DFT results

orthorhombic Al5MgRh6 (Immm, orthorhombic) | r2SCAN | Vzz(Mg): -0.08 ×10²¹ V/m² | ηQ(Mg): 0.55 | size of the Mg NMR quadrupolar coupling CQ: 0.373 MHz | maximum magnesium nuclear quadrupole resonance (NQR) frequency: 0.106 MHz
tetragonal COV2 (I41/amd, tetragonal) | HSE06 | average volume per atom: 9 A^3/atom